With r2SCAN, we obtain for LiMgRhCl6 (R3) a theoretical density of 2.89 g/cm^3, an energy relative to competing phases of -7 meV per atom and a cohesive energy per atom of 3.42 eV atom⁻¹.

Calculations on ThCoGe (Pnma) with r2SCAN yield a theoretical density of 10.49 g/cm^3, an energy relative to competing phases of 51 meV per atom, a cohesive energy per atom of 5.40 eV atom⁻¹ and a Fermi-level density of states of 0.16 per eV per atom.

Calculations on intermetallic Lu6NiPdSn (Immm) with r2SCAN yield a theoretical density of 10.26 g/cm^3, a cohesive energy per atom of 4.75 eV atom⁻¹ and a Fermi-level density of states of 0.695 per eV per atom.

Calculations on Rb2PtAs2 (rubidium platinum arsenide) (Cmcm) with r2SCAN+rVV10 yield a theoretical density of 5.73 g/cm^3 and a cohesive energy per atom of 3.38 eV atom⁻¹.

With r2SCAN, we obtain for intermetallic Rh2TiGa (Fm-3m) a theoretical density of 9.56 g/cm^3, an energy relative to competing phases of 36 meV per atom, a cohesive energy per atom of 5.52 eV atom⁻¹ and a Fermi-level density of states of 0.73 per eV per atom.

Calculations on VB3 (vanadium boride) (R-3m) with PBE yield a theoretical density of 4.43 g/cm^3, an energy relative to competing phases of 54 meV per atom, a cohesive energy per atom of 6.54 eV atom⁻¹ and a Fermi-level density of states of 0.14 per eV per atom.

Calculations on lithium sulphide (P42/mnm) with r2SCAN+rVV10 yield a theoretical density of 1.42 g/cm^3, an energy relative to competing phases of 122 meV per atom and a cohesive energy per atom of 3.50 eV atom⁻¹. As measured, Li2S (Fm-3m) has a density of 1.66 g/cm³ (given as specific gravity) and a cohesive energy of 3.59 eV per atom (heats of formation).

Calculations on NbTeCl (R3m) with r2SCAN+rVV10 yield a theoretical density of 5.97 g/cm^3, an energy relative to competing phases of 51 meV per atom and a cohesive energy per atom of 4.55 eV atom⁻¹.

With r2SCAN, we obtain for Ti6ZnGa (Fm-3m) a theoretical density of 5.43 g/cm^3, an energy relative to competing phases of 5 meV per atom, a cohesive energy per atom of 4.29 eV atom⁻¹ and a Fermi-level density of states of 0.81 per eV per atom.

Calculations on Sr2ZnF6 (strontium zinc fluoride) (I4/mmm) with PBE yield a theoretical density of 4.55 g/cm^3, an energy relative to competing phases of 97 meV per atom and a cohesive energy per atom of 4.54 eV atom⁻¹.

With r2SCAN, we obtain for Na2SnGe2O7 (P-1) a theoretical density of 4.52 g/cm^3 and a cohesive energy per atom of 4.66 eV atom⁻¹.

Calculations on Ba3FeTe4Br (I4/mcm) with PBE yield a theoretical density of 5.42 g/cm^3, an energy relative to competing phases of 111 meV per atom and a cohesive energy per atom of 3.72 eV atom⁻¹.

With r2SCAN, we obtain for elpasolite K2LiScF6 a theoretical density of 3.03 g/cm^3, an energy relative to competing phases of -19 meV per atom and a cohesive energy per atom of 4.87 eV atom⁻¹.

Calculations on CaMg2AsP (P3m1) with r2SCAN+rVV10 yield a theoretical density of 2.91 g/cm^3, an energy relative to competing phases of 4 meV per atom and a cohesive energy per atom of 3.63 eV atom⁻¹.

With PBE, we obtain for chromium disulfide (Pnnm) a theoretical density of 3.98 g/cm^3, a cohesive energy per atom of 4.00 eV atom⁻¹ and a Fermi-level density of states of 0.05 per eV per atom.

With r2SCAN, we obtain for CaGeSb2 (P4/mmm) a theoretical density of 5.86 g/cm^3, an energy relative to competing phases of 262 meV per atom, a cohesive energy per atom of 3.05 eV atom⁻¹ and a Fermi-level density of states of 0.56 per eV per atom.